[DFT (r2SCAN)] Cu7Ag (space group Fm-3m): conventional cell volume = 391.6 Å³, number of formula units Z = 4
[GFN1-xTB (tight binding)] Ge3SiC4 (space group P3m1) (remark: doubtful: it relaxed to a cell whose proportions differ from the given one's by over 8%): conventional cell volume = 153.1 Å³, number of formula units Z = 1
[DFT (r2SCAN)] Sc8Zr4In (space group C2/m): conventional cell volume (26 atoms) = 619.3 Å³
[DFT (PBEsol)] Ru3Os (space group P6_3/mmc): conventional cell volume (Z = 2) = 107.6 Å³, volume per atom = 13.45 Å³
[DFT (r2SCAN)] Li2WSiN4 (space group I-4): conventional cell volume (Z = 2) = 182.2 Å³
[DFT (r2SCAN)] Be2Zn3Se3Te2 (space group Cm): conventional cell volume = 451.1 Å³, number of formula units Z = 2
[hybrid DFT (HSE06)] In2BSb3 (space group P3m1): conventional cell volume = 349.9 Å³, number of atoms in the cell = 12, volume per atom = 29.16 Å³
[PET-OMat-S (machine-learned potential)] V2WMo (space group Fm-3m): conventional cell volume = 233.2 Å³, number of formula units Z = 4, volume per atom = 14.57 Å³
[r2SCAN+rVV10] KNa2Cu3Te3 (space group P-6m2): conventional cell volume = 223.2 Å³, number of atoms in the cell = 9
[PET-OMAD-S (machine-learned potential)] Cd3Be2STe4 (space group Cm): conventional cell volume (20 atoms) = 536.8 Å³
[MACE-MPA-0 (machine-learned potential)] Ti4C3O (space group R-3m): conventional cell volume (hexagonal axes, 24 atoms) = 243.5 Å³
[r2SCAN+rVV10] Mo2IrRh (space group I4/mmm): conventional cell volume (8 atoms) = 116.0 Å³
[r2SCAN+D3(BJ)] Hf2ZrS4TeSe (space group Cm): conventional cell volume (18 atoms) = 450.3 Å³, volume per atom = 25.02 Å³
[r2SCAN+rVV10] lead(II) oxide (PbO) (space group Aem2): conventional cell volume (24 atoms) = 455.3 Å³, volume per atom = 18.97 Å³
[DFT (PBEsol)] ScGa4AlAs6 (space group P3m1): conventional cell volume = 281.8 Å³, number of atoms in the cell = 12
[DFT (r2SCAN)] TiP-type HfAs (space group P63/mmc): conventional cell volume (8 atoms) = 158.1 Å³
[DFT (r2SCAN)] Ce2TaC2 (space group Immm): conventional cell volume (Z = 2) = 169.4 Å³
[DFT (r2SCAN)] Zr2TiZn2 (space group Cmmm): conventional cell volume = 188.1 Å³, number of atoms in the cell = 10
[DFT (r2SCAN)] AgPb4 (space group Ccce): conventional cell volume = 582.4 Å³, number of formula units Z = 4
[revPBE] Ru2VSi (space group Fm-3m): conventional cell volume = 211.2 Å³, number of atoms in the cell = 16
[r2SCAN+rVV10] Na6Sn2Se7 (space group C2/c): conventional cell volume = 1645 Å³, number of formula units Z = 4
[r2SCAN+rVV10] BaMg4Hg5 (space group P4/mmm): conventional cell volume (10 atoms) = 226.3 Å³
[DFT (r2SCAN)] Ag2PtZrO5 (space group P21/c): conventional cell volume = 455.0 Å³, number of atoms in the cell = 36
[DFT (PBEsol)] La3Al15Si5O37 (space group Cc) (remark: doubtful: the cell isn't fully relaxed): conventional cell volume = 2436 Å³, number of formula units Z = 4
[DFT (r2SCAN)] chalcopyrite MgSiAs2 (space group I-42d): conventional cell volume = 374.2 Å³, number of atoms in the cell = 16
[DFT (r2SCAN)] UCu2Si2 (space group I4/mmm): conventional cell volume = 158.9 Å³, number of formula units Z = 2
[DFT (r2SCAN)] NaPt3B (space group P6/mmm): conventional cell volume = 147.8 Å³, number of atoms in the cell = 10, volume per atom = 14.78 Å³
[PET-MAD-S 1.6 (machine-learned potential)] AuHgPbP2 (space group Cm): conventional cell volume (Z = 4) = 461.0 Å³, volume per atom = 23.05 Å³
[DFT (r2SCAN)] Cs2HfBrCl4I (space group I4mm): conventional cell volume = 636.5 Å³, number of formula units Z = 2, volume per atom = 35.36 Å³
[DFT (PBEsol)] Ga6Al2N5Sb3 (space group R3m): conventional cell volume (hexagonal axes) = 780.7 Å³, number of atoms in the cell = 48
[DFT (r2SCAN)] NaInSn2Sb4 (space group I-4): conventional cell volume (16 atoms) = 585.6 Å³
[TPSS] Si4GeCSn2 (space group Cm): conventional cell volume = 338.6 Å³, number of atoms in the cell = 16